DFT results

At the PET-MAD-S 1.6 (machine-learned potential) level, K3AsP2 (space group C2/c, No. 15) (-0.8% strain applied along the [100] axis) shows a volume of 33.0 Å³/atom.
At the SevenNet-0 (machine-learned potential) level, Sc3Se2S (space group Immm, No. 71) (+1% strain applied along the [001] axis) shows an energy relative to the unstrained cell of 0.366 meV/atom and a uniaxial stress, positive in tension of 0.589 GPa.
At the r2SCAN meta-GGA level, Ca2Au3Ga6 (space group P-62m, No. 189) shows an interband ε2 (3 eV) of 13 and an interband ε2 (5 eV) of 5.2.
At the r2SCAN meta-GGA level, Pd6PtCu (space group P4/mmm, No. 123) shows a unscreened plasma energy of free electrons of 5.16 eV, a least unscreened plasma energy over polarisations of 4.40 eV, a lowest plasmon of 23.49 eV, a plasmonic quality −ε1/ε2 at 633 nm of 0.89, a sunlight absorbed by an opaque piece of 25 % and a daylight through a 10 nm film of 23 %.